HfV3CN3 (Amm2) | DFT (PBEsol) | volume of the conventional unit cell (16 atoms): 149.7 Å³ | volume per atom: 9.358 Å³
AgCd2GaSe4 (Pm) | DFT (r2SCAN) | volume of the conventional unit cell: 218.0 Å³ | number of atoms in the cell: 8
MgCuInTe3 (Cm) | PET-OMat-S (machine-learned potential) | volume of the conventional unit cell (Z = 2): 387.3 Å³
LuAg2 (I4/mmm) | DFT (PBEsol) | volume of the conventional unit cell: 116.9 Å³ | number of formula units Z: 2 | volume per atom: 19.49 Å³
Mg4Nb2O9 (P3) | DFT (PBEsol) | volume of the conventional unit cell: 327.2 Å³ | number of formula units Z: 2
D023 HfAl3 | r²SCAN0 | volume of the conventional unit cell: 268.6 Å³ | number of atoms in the cell: 16 | volume per atom: 16.79 Å³
NbB3 (C2/c) | DFT (PBEsol) | volume of the conventional unit cell: 273.0 Å³ | number of atoms in the cell: 32
minrecordite CaZnC2O6 | PBE+U | volume of the conventional unit cell (hexagonal axes): 334.8 Å³ | number of atoms in the cell: 30
Nb2Ga3Al5Si2 (P321) | DFT (PBEsol) | volume of the conventional unit cell: 186.0 Å³ | number of atoms in the cell: 12
Sr3HfTiMnO9 (P3m1) | DFT (r2SCAN) | volume of the conventional unit cell: 182.6 Å³ | number of formula units Z: 1
BaSrNF (R3m) | DFT (PBEsol) | volume of the conventional unit cell (hexagonal axes): 242.1 Å³ | number of atoms in the cell: 12
Zn3PdAg (C2/c) | DFT (r2SCAN) | volume of the conventional unit cell (Z = 4): 293.9 Å³ | volume per atom: 14.69 Å³
ZrSn2S5Se (P3m1) | DFT (LDA) | volume of the conventional unit cell (9 atoms): 196.2 Å³
W2HfVN4 (R3m) | SevenNet-l3i5 (machine-learned potential) (remark: doubtful: it relaxed to a cell whose proportions differ from the given one's by over 8%) | volume of the conventional unit cell (hexagonal axes): 247.0 Å³ | number of formula units Z: 3
Mo3S3Se2Te (P3m1) | r²SCAN+rVV10 | volume of the conventional unit cell (Z = 1): 180.2 Å³
RbUO3Cl (P21/m) | r²SCAN+SOC | volume of the conventional unit cell: 254.2 Å³ | number of atoms in the cell: 12